Simulation summary

ordered RuOI$_{0.5}$Br$_{1.5}$ (space group P1, #1), fixed Nb$_{2}$O$_{2}$IBr$_{3}$ cell by HISS -> theoretical band gap 0.00 eV
ordered Al$_{0.25}$In$_{0.75}$N (space group P-43m, #215) by evGW0@r²SCAN -> theoretical band gap 1.42 eV
YCr2Fe2 (space group I4/mmm) by DFT (r2SCAN) -> theoretical band gap 0.00 eV
α-Bi$_{2}$SeO$_{5}$ by HSE06+D3(BJ) -> theoretical band gap 4.09 eV